[PBEsol] Cu5Pd in #155: unit-cell volume (hexagonal axes, 18 atoms) = 215.4 Å³
[RPBE] YAu4In in #216: conventional cell volume (24 atoms) = 509.9 Å³
[HSE06] TaWPt6 in P-6m2: unit-cell volume = 122.4 Å³, number of formula units Z = 1
[PBEsol] CoCu3Al6 in #156: unit cell volume (Z = 1) = 141.3 Å³
[PBEsol+D3(BJ)] Cs2InSb in #38: cell volume = 350.1 Å³, number of formula units Z = 2
[SCAN+rVV10] MgCd2S3 in Immm: unit cell volume = 231.1 Å³, number of atoms in the cell = 12
[rev-vdW-DF2] Pb2CdS2Se in #156: conventional cell volume = 155.7 Å³, number of atoms in the cell = 6
[AM05] CsOsF6 in #148: cell volume V (hexagonal axes) = 475.1 Å³, number of formula units Z = 3